Na<sub>2</sub>LiCeCl<sub>6</sub> (#14) | r²SCAN+U | saturation magnetisation μ_0M_s: 0.047 T
Sc<sub>4</sub>GeSe<sub>2</sub> (#63) | r²SCAN | saturation magnetisation μ_0M_s: 0.044 T | P(E<sub>F</sub>): 10 %
Sr<sub>4</sub>Ag<sub>3</sub>Ge (#25) | r²SCAN | saturation magnetisation μ_0M_s: 0.014 T | P(E<sub>F</sub>): -12 %
MoP5O15 (P21/m) | r²SCAN+U+rVV10 | saturation magnetisation μ_0M_s: 0.039 T